Calculated properties

Compound, Space group, Theory, Result
rock-salt CsF, -, DFT-r2SCAN, conventional cell volume 217.3 Å³; number of atoms in the cell 8; volume per atom 27.16 Å³
HgCd2SSe2, P3m1, DFT-PBEsol, conventional cell volume (6 atoms) 129.8 Å³
Ge3B7As3N7, P3, DFT-r2SCAN, conventional cell volume (Z = 2) 588.8 Å³
CrPt5, Cm, DFT-PBEsol, conventional cell volume 175.5 Å³; number of formula units Z 2